Computed values

compound	symmetry	system	experiment	functional	remark	result
Sr₂PtAu	P4/mmm, #123	-	-	r²SCAN	-	nearest neighbours (Sr–Pt) 3.18 Å; nearest neighbours (Sr–Au) 3.29 Å
Ca₅AgO₆	C2/m, #12	-	-	r²SCAN	-	shear modulus 63.4 GPa; Young's modulus 161 GPa; Poisson ratio 0.27; density 4.11 g/cm³; hydrostatic bulk modulus 113 GPa; universal anisotropy index 0.09
Co₃Al	Fm3̄m, #225	-	-	PBEsol+SOC	-	density of states within about 0.2 eV of the Fermi level 1.212 states/eV per atom; largest spin moment on one atom 1.691 μB; largest orbital moment on one atom, in size 0.096 μB
Au2InTe	P4/mmm	-	-	r²SCAN	-	volume 23.6 Å³ per atom
Ti₄WCu₃	P4/mmm, #123	-	-	GGA-PBEsol	doubtful	density of states within about 0.2 eV of the Fermi level 1.007 states/eV per atom
InGa₅Sb₆	R3, #146	As atom occupying a Sb lattice site (site 4 of 4), on 1 of 24 sublattice sites	-	r²SCAN	-	substitution energy -0.11 eV
Ca₃MgHfSi₃O₁₂	Ia3̄, #206	-	-	r2SCAN+U, at the ground state's structure	-	estimated depth of Ce³⁺'s 5d level below the conduction band 1.07 eV
NbGe5	P4/mmm	-	-	r²SCAN	-	formation energy 0.19 eV per atom
Ba₈SrAu₄	C2/m, #12	-	-	r²SCAN	-	log moment slope with log volume -3.15; hydrostatic bulk modulus 14.0 GPa
1L SnSe₂ on a Ga (010) electrode	-	-	-	r2SCAN+rVV10	the sheet didn't stay whole	unrelaxed work of separation 3.79 J/m²; spacing 1.73 Å; work function of the contact 4.82 eV; change of vacuum level on adding the sheet 0.605 eV
Zn0.3125Mg0.6875S/Ge on GaAs(110)	-	-	-	HSE06 with spin–orbit coupling	this method failed a lab check: barrier for electrons	electron barrier from the first layer into the second -0.319 eV
Mg₅Au₂	Ibam, #72	-	-	r²SCAN	-	width of hyperbolic range 0.00 eV; mean interband ε2 from 800 to 2500 nm 30
Ti4BN2	Cmcm	-	-	r²SCAN	-	density 4.94 g/cm³; energy above competing phases 51 meV/atom; cohesive energy 6.33 eV/atom; states at Fermi level 0.36 per eV per atom
Sc3P2Te	P63/mmc	(10-12) surface	-	r²SCAN	-	surface energy 1.09 J/m²
P6/mmm YSi2(11-20) on Fm-3m RaF2(111)	-	-	-	r2SCAN+rVV10	this method failed a lab check: work of separation	work of separation 0.61 J/m²
InAlN₂	R3m, #160	(101̄0) biaxial strain, ε = +0.8%	-	r²SCAN	-	volume 13.1 Å³ per atom
TiNb₂C₃	C2/m, #12	-	-	r2SCAN+rVV10	-	net magnetic moment 0.00 μB per atom
K2NiF4-type Sr₂MnO₄	-	-	-	PBEsol+DMFT at 600 K	-	magnetic ions' share of the states at the poorer edge of the gap by DMFT, taken as 0 if there is no gap or a wide band sets it 59 %; mean lasting moment of the Mn atoms by DMFT 2.94 μB
Y₂ScZrSb₄	P2/m, #10	-	-	r2SCAN+rVV10	-	elastic constant (C44) 63.6 GPa; elastic constant (C55) 64.0 GPa; elastic constant (C66) 46.2 GPa; elastic constant (C15) -24.8 GPa; elastic constant (C25) 24.6 GPa; elastic constant (C35) -0.4 GPa
BaBi2CoO2(PO4)2	P21/c	-	-	r2SCAN+U	-	hole mass (along b) 11 m_e; hole mass (along c) 12 m_e
α-aluminum(III) oxide	-	-	-	r²SCAN	-	Frohlich coupling (hole) 5.8; Frohlich coupling (electron) 1.6
gamma-trigermanium tetranitride	Fd3̄m, #227	-	Ge3N4 (phase not stated): formation enthalpy = -65.3 kJ/mol (298 K)	GGA-PBE	-	formation energy 0.10 eV per atom
BaScAu₂Sb₂	P3̄m1, #164	-	-	r2SCAN+rVV10	-	electrons per atom (filled shells, Ba 5p) 6.0; band centre from the Fermi level (filled shells, Ba 5p) -14.44 eV; electrons per atom (filled shells, Sc 3d) 1.9; band centre from the Fermi level (filled shells, Sc 3d) -2.50 eV; electrons per atom (filled shells, Au 5d) 9.7; band centre from the Fermi level (filled shells, Au 5d) -5.55 eV
MnNi₆Zn₂	Fmmm, #69	-	-	r²SCAN	-	net magnetic moment 0.71 μB per atom